{"compound": "tetragonal BiCsMn", "space_group": "P4/nmm", "method": "HSE", "computed Eg [eV]": 1.27}
{"compound": "triclinic Cl8Cu2MoTl", "space_group": "P-1", "method": "r2SCAN+U+rVV10", "EFG Vzz (Tl) [×10²¹ V/m²]": -10.4, "asymmetry parameter of the electric field gradient at Tl": 0.29, "EFG Vzz (Cu) [×10²¹ V/m²]": -7.78, "asymmetry parameter of the electric field gradient at Cu": 0.27, "absolute value of eQV_zz/h at the copper nucleus [MHz]": 41.4, "highest Cu NQR frequency [MHz]": 20.9}
{"compound": "Lu3Ga5O12 garnet", "system": "gallium on the lutetium site, at the chemical potential limit most favorable to the defect", "method": "r2SCAN with HSE06 band edges", "remark": "further charges may be stable", "defect formation energy with EF halfway between the VBM and CBM [eV]": 1.75}
{"compound": "monoclinic AsSb2Sc6Se3", "space_group": "C2/m", "method": "r²SCAN", "distance between the nearest scandium and arsenic atoms [angstrom]": 2.68, "distance between the nearest scandium and selenium atoms [angstrom]": 2.71, "distance between the nearest scandium and antimony atoms [angstrom]": 2.86}
{"compound": "rhombohedral Bi2PbPo2S2", "space_group": "R-3m", "method": "r2SCAN+rVV10", "ΔE_hull [meV per atom]": 0.0, "energy of cohesion [eV per atom]": 3.13, "ρ_calc [g/cc]": 8.47, "formation energy with SOC [eV per atom]": -0.272}
{"compound": "YIr3B4", "space_group": "P63/m", "method": "r²SCAN", "N(EF) [per eV per atom]": 0.11}
{"compound": "tetragonal Ba3Lu2O6", "space_group": "I4/mmm", "system": "neutral vacancy on the barium sublattice, 4e (0, 0, 0.18), Ba-rich environment", "method": "r²SCAN", "ΔEf [eV]": 7.44}
{"compound": "orthorhombic ordered Ta0.0625Nb0.9375", "space_group": "Cmmm", "method": "r²SCAN", "Im ε_inter at ħω = 3 eV": 19, "Im ε_inter at ħω = 5 eV": 22}
{"compound": "orthorhombic CuIr2O5", "space_group": "Pmma", "method": "r²SCAN", "net magnetic moment μ [μB/atom]": 0.00}
{"compound": "orthorhombic Ca5Pd6Sr", "space_group": "Immm", "method": "r²SCAN", "real permittivity ε′ at 633 nm": -11, "optical dielectric constant (imaginary part, 633 nm)": 8.5}
{"compound": "rhombohedral Mo6S8Sb", "space_group": "R-3", "method": "r²SCAN", "colour parameter L*": 72, "a* value": -2, "CIE 1976 b* coordinate": -3, "CIE 1976 a,b chroma": 4}
{"compound": "Sc3IrZn8", "space_group": "R3m", "method": "r²SCAN", "average partial charge on scandium by Bader partitioning [e]": 1.50, "average partial charge on iridium by Bader partitioning [e]": -1.31, "average partial charge on zinc by Bader partitioning [e]": -0.40}
{"compound": "tetragonal CuTi2", "space_group": "I4/mmm", "method": "r²SCAN", "minimum over directions of the r2SCAN phonon-limited resistivity ρ at 300 K [micro-ohm cm]": 25.78, "r2SCAN electrical resistivity anisotropy ratio (max/min)": 1.13, "electron-phonon resistivity at 77 K in the Ziman approximation [micro-ohm cm]": 4.19, "temperature coefficient of the phonon-limited resistivity at 300 K in r2SCAN [% per K]": 0.366, "r2SCAN Drude scattering time τ at 300 K [fs]": 14.5, "unscreened plasma frequency ωp from the r²SCAN functional [eV]": 3.55}
{"compound": "Fr2FeS2", "space_group": "Ibam", "method": "r2SCAN+rVV10", "electron band mass [m_0]": 1.10}
{"compound": "KRbAg2Se2", "space_group": "P4mm", "method": "GGA-PBEsol", "maximum zone-centre phonon frequency ω_max of the modelled cell [cm^-1]": 146.8, "energy relative to the composition-weighted average of KAgSe and RbAgSe in their P4/nmm forms [meV per atom]": 2.997}
{"compound": "tetragonal BeP4Si2Zn", "space_group": "I-4", "system": "lithium-on-beryllium substitution", "method": "r2SCAN with HSE06 band edges", "acceptor level (0/-) above Ev [eV]": 0.07, "acceptor level (0/-) below Ec [eV]": 1.90}